Crystal  Symmetry  Functional  Remark  Result
Hf4S5Se2Te  Cm, No. 8  rVV10  -  unit cell volume 599.7 Å³; number of atoms in the cell 24
orthorhombic CuGeO3  Pmma  revPBE+D3  -  unit cell volume 121.3 Å³; number of formula units Z 2
Pd3Pt4Ag2 intermetallic  P3m1, No. 156  DFT (r2SCAN)  -  unit cell volume 141.4 Å³; number of formula units Z 1
MgSnSi2O7  C2  DFT-PBE  -  unit cell volume 255.6 Å³; number of formula units Z 2
lithium silver fluoride (LiAgF2)  I-42d, No. 122  DFT-PBE  -  unit cell volume 221.2 Å³; number of atoms in the cell 16
neodymium chromium ruthenium oxide (Nd8Cr7RuO24)  P-1, No. 2  r2SCAN+U  -  unit cell volume (40 atoms) 466.4 Å³; volume per atom 11.66 Å³
sodium nickel selenide (NaNiSe2)  C2/c, No. 15  DFT-PBEsol  -  unit cell volume 330.5 Å³; number of formula units Z 4; volume per atom 20.66 Å³
BaSr2Ti3O9  P-3m1  SevenNet-l3i5 (machine-learned potential)  -  unit cell volume 188.4 Å³; number of atoms in the cell 15
hafnium zirconium carbide (HfZrC2)  P4/mmm, No. 123  DFT (LDA)  -  unit cell volume (4 atoms) 48.96 Å³
Ag2In3Al3 intermetallic  R32, No. 155  hybrid DFT (HSE06)  doubtful: it relaxed to a cell whose proportions differ from the given one's by over 8%  unit cell volume (hexagonal axes) 496.1 Å³; number of formula units Z 3
Ge6SiSn  P3m1, No. 156  DFT-PBEsol  -  unit cell volume 190.7 Å³; number of atoms in the cell 8
cadmium lead oxide (CdPbO2)  P4mm, No. 99  rev-vdW-DF2  -  unit cell volume 71.35 Å³; number of atoms in the cell 4
massicot (OPb)  -  r2SCAN+rVV10  -  unit cell volume 153.9 Å³; number of atoms in the cell 8; volume per atom 19.23 Å³
sodium strontium tantalum arsenide (NaSr3TaAs4)  R3m, No. 160  DFT-PBE  -  unit cell volume (hexagonal axes) 808.6 Å³; number of atoms in the cell 27
SrMnHgGa2  P4/mmm  DFT-PBEsol  -  unit cell volume (5 atoms) 109.0 Å³
K4H3Cl  Cmmm  r2SCAN+rVV10  -  unit cell volume 396.8 Å³; number of atoms in the cell 16
CsIr4Al3Ge  P4/nmm  r2SCAN+rVV10  -  unit cell volume (Z = 6) 960.7 Å³
α-Mg3Sb2  -  AM05  -  unit cell volume 129.1 Å³; number of formula units Z 1; volume per atom 25.83 Å³
ILiO4  Cmmm, No. 65  DFT (r2SCAN)  -  unit cell volume (Z = 2) 133.6 Å³; volume per atom 11.13 Å³
Zn2PBr  P-6m2  DFT (LDA)  -  unit cell volume (4 atoms) 82.93 Å³
melilite-type Na2O7V2Zn  -  DFT (r2SCAN)  -  unit cell volume 344.4 Å³; number of atoms in the cell 24
AsP3  P-3m1  rVV10  -  unit cell volume (8 atoms) 178.3 Å³
WN  P63/mmc  SevenNet-0 (machine-learned potential)  -  unit cell volume (Z = 2) 41.22 Å³; volume per atom 10.31 Å³
strontium platinum titanium oxide (Sr15PtTi16O48)  I4mm, No. 107  DFT (r2SCAN)  -  unit cell volume (160 atoms) 1934 Å³
Nb5Ge3  I4/mcm  B3LYP  -  unit cell volume 546.2 Å³; number of formula units Z 4
strontium gallium niobium oxide (Sr2GaNbO6)  Fm-3m, No. 225  MACE-MPA-0+D3(BJ) (machine-learned potential)  -  unit cell volume 501.1 Å³; number of atoms in the cell 40; volume per atom 12.53 Å³
yttrium tin sulfide (Y5SnS4)  I4/m, No. 87  MACE-MPA-0 (machine-learned potential)  -  unit cell volume 460.3 Å³; number of formula units Z 2
gadolinium bismuth oxide (Gd2BiO2)  Fmmm, No. 69  PET-OMat-S (machine-learned potential)  -  unit cell volume (20 atoms) 427.0 Å³
Ag2Ba2O2Se2Zn  I4/mmm, No. 139  DFT-PBEsol  -  unit cell volume 346.8 Å³; number of atoms in the cell 18
As3Mg2Sb  C2, No. 5  DFT-PBEsol  -  unit cell volume 300.6 Å³; number of formula units Z 2; volume per atom 25.05 Å³
AsNa2PZn2  P-4m2, No. 115  DFT (r2SCAN)  -  unit cell volume 117.4 Å³; number of formula units Z 1; volume per atom 19.56 Å³
barium copper silver antimonide (Ba2CuAgSb2)  P-6m2, No. 187  DFT-PBEsol  -  unit cell volume 176.4 Å³; number of atoms in the cell 6